| crystal | symmetry | theory | result |
|---|---|---|---|
| Sr2BiGaO5 | #36 | r²SCAN | electron mass (along a) 0.52 m_e; electron mass (along c) 0.88 m_e; electron mass (along b) 1.2 m_e |
| KTl2ZnF5 | #71 | r²SCAN | electron mass (along a) 0.47 m_e; electron mass (along b) 0.67 m_e; electron mass (along c) 4.0 m_e |
| CsAgPuSe3 | #63 | r2SCAN+rVV10 | electron mass (along a) 3.8 m_e; electron mass (along c) 14 m_e |
| La7PdCl12 | #2 | r2SCAN+rVV10 | electron mass (at 8° from [111]) 1.3 m_e; electron mass (at 19° from [1−10]) 3.8 m_e; electron mass (at 23° from [11−1]) 8.0 m_e |
| Cs2Cu2USe4 | C2/m | r2SCAN+rVV10 | electron mass (along b) 3.9 m_e; electron mass (at 6° from the normal to the bc plane) 26 m_e |
| RbNa(SH)2 | #87 | r²SCAN | electron mass (in the ab plane) 0.39 m_e; electron mass (along c) 0.37 m_e |
| Ag2MnGeS4 | #33 | r²SCAN | electron mass (along b) 0.28 m_e; electron mass (along c) 0.30 m_e; electron mass (along a) 0.34 m_e |
| Pb4Pt2Sb2O13 | Imm2 | r²SCAN | electron mass (along a) 0.32 m_e; electron mass (along b) 0.34 m_e; electron mass (along c) 0.35 m_e |
| LiHgRhF6 | #163 | r²SCAN | electron mass (in the ab plane) 4.2 m_e; electron mass (along c) 1.1 m_e |
| NaPbAs | #186 | r2SCAN+rVV10 | electron mass (in the ab plane) 0.22 m_e; electron mass (along c) 0.35 m_e |
| CuScW2O8 | #2 | r²SCAN | electron mass (at 25° from [10−1]) 1.2 m_e; electron mass (at 6° from b) 1.6 m_e; electron mass (at 10° from [101]) 9.3 m_e |
| SmDy2ErN4 | #10 | r²SCAN | electron mass (along b) 0.17 m_e; electron mass (across that direction) 0.18 m_e |
| Y2CdF8 | C2/m | r²SCAN | electron mass (along b) 0.65 m_e; electron mass (at 7° from c) 0.84 m_e; electron mass (at 7° from the normal to the bc plane) 1.1 m_e |
| BaCaMgAsP | #36 | r2SCAN+rVV10 | electron mass (along a) 0.18 m_e; electron mass (along c) 0.73 m_e; electron mass (along b) 1.0 m_e |
| MnGeTeO6 | P312 | r2SCAN+U | electron mass (in the ab plane) 0.34 m_e; electron mass (along c) 0.46 m_e |
| SrLaVO4 | #9 | r2SCAN+U | electron mass (along [101]) 1.1 m_e; electron mass (along [10−1]) 3.5 m_e |
| Ba3Fe2HfO8 | #164 | r2SCAN+U | electron mass (in the ab plane) 5.3 m_e; electron mass (along c) 32 m_e |
| In3SBr7 | #156 | r2SCAN+rVV10 | electron mass (in the ab plane) 0.29 m_e; electron mass (along c) 0.40 m_e |
| AcGaS3 | C2/m | r2SCAN+rVV10 | electron mass (along b) 0.46 m_e; electron mass (at 5° from [10−1]) 0.48 m_e; electron mass (at 25° from the normal to the ab plane) 0.67 m_e |
| Ba3H5I | #63 | r²SCAN | electron mass (along c) 0.54 m_e; electron mass (along b) 0.58 m_e; electron mass (along a) 0.58 m_e |
| Na4CrO5 | #79 | r²SCAN | electron mass (in the ab plane) 18 m_e |
| SnSb6Te10 | R-3m | r2SCAN+rVV10 | electron mass (in the ab plane) 0.27 m_e; electron mass (along c) 0.99 m_e |
| Rb2CrF8 | #12 | r²SCAN | electron mass (along c) 7.1 m_e |
| Ba3P3O10Cl | Pca21 | r²SCAN | electron mass (along a) 0.48 m_e; electron mass (along c) 0.51 m_e; electron mass (along b) 0.53 m_e |